DFT results

HSE06 hybrid DFT gives BiAs2InSe2Te4 in Pm a calculated band gap of 0.48 eV.